Simulation summary

formula  symmetry  case  observed  theory  remark  result
a-ZrO2  -  N at an interstitial site (N_i), mean over sites  -  hybrid DFT (HSE06)  this method missed its lab check; a learned potential made the glass  vertical charge transition level above the VBM, charge -2 to -1 0.73 eV; vertical trap depth below the conduction band edge for q = -2 → -1 4.46 eV; vertical charge transition level above the VBM, charge -2 to -3 4.03 eV; vertical trap depth below the conduction band edge for q = -2 → -3 1.18 eV; vertical charge transition level above the VBM, charge -3 to -2 1.34 eV; vertical trap depth below the conduction band edge for q = -3 → -2 3.84 eV
Lu2Si2O7  P43212  -  Lu2Si2O7 (C2/m): refractive index = 1.74 (Ce-doped)  hybrid DFT (HSE06)  -  electronic part of the relative permittivity (εel) 3.16; refractive index (RI) 1.78; double refraction 0.013; below-bandgap Fresnel reflectance 0.078; electronic polarizability 12.8 Å³ per formula unit